DFT results

formula  symmetry  functional  result
PaLi2Cs2Te4  No. 12  r²SCAN+rVV10  cell volume V (Z = 2) 642.4 Å³
Pd7Ti3  No. 12  PET-OMAD-S (machine-learned potential)  cell volume V (20 atoms) 292.3 Å³
Hg2ZnCdTe4  I-42m  Stillinger-Weber (force field)  cell volume V (16 atoms) 517.8 Å³
GaFe6Ge  No. 123  HISS  cell volume V (Z = 1) 107.0 Å³
GaInPAs  No. 25  rVV10  cell volume V (4 atoms) 101.8 Å³
K2Nb2Si3O12  P-6  r2SCAN  cell volume V 303.8 Å³; number of formula units Z 1; volume per atom 15.99 Å³
PdK2Se2  No. 36  OFR2  cell volume V 541.4 Å³; number of atoms in the cell 20; volume per atom 27.07 Å³
Al4In2P5Sb  No. 156  r2SCAN  cell volume V (12 atoms) 282.6 Å³; volume per atom 23.55 Å³
In2Se  No. 58  SevenNet-0 (machine-learned potential)  cell volume V 717.7 Å³; number of atoms in the cell 24
Ti2ZrHfO8  No. 89  r2SCAN  cell volume V 125.3 Å³; number of formula units Z 1
BiHg3  No. 225  LDA  cell volume V 385.2 Å³; number of atoms in the cell 16
SbO5As  No. 14  r²SCAN+rVV10  cell volume V 361.2 Å³; number of formula units Z 4; volume per atom 12.90 Å³
Ga3CuP2S2  No. 115  PET-OMat-S (machine-learned potential)  cell volume V 160.1 Å³; number of formula units Z 1
tetragonal TiCaO3  No. 140  r2SCAN  cell volume V 223.6 Å³; number of atoms in the cell 20
Tl2Fe3Ti  No. 123  PET-OMat-S (machine-learned potential)  cell volume V 100.1 Å³; number of atoms in the cell 6
CoK2P2  No. 63  PBE  cell volume V 499.0 Å³; number of atoms in the cell 20; volume per atom 24.95 Å³